{"compound": "Re3Ru", "space_group": "Imm2, #44", "system": "-3.6% [001] uniaxial strain", "method": "r2SCAN", "d_max from Re to its first coordination shell [Å]": 2.780, "average strain perpendicular to the loading direction [%]": 1.058}